Computed values

At the HSE06, with r2SCAN's spin-orbit correction level, YAP (YAlO3) shows a calculated band gap in the photodiode of 7.42 eV.

According to HSE06, with r2SCAN's spin-orbit correction, Ba2Cu2O3 [No. 12] has a calculated band gap in the photodiode of 3.46 eV.

At the HSE06, with r2SCAN's spin-orbit correction level, GaSb3Se6 [No. 11] shows a calculated band gap in the photodiode of 0.66 eV.